Computed values

Compound; Symmetry; Functional; Remark; Mean velocity of electrons over their first 50 nm at 20 kV/cm [10⁷ cm/s]; Drift velocity of electrons at 20 kV/cm [10⁷ cm/s]
Cu2SiSe3; #9; ensemble Monte Carlo (on r²SCAN's valleys corrected by HSE06); with imaginary phonons left out; 1.64; 1.212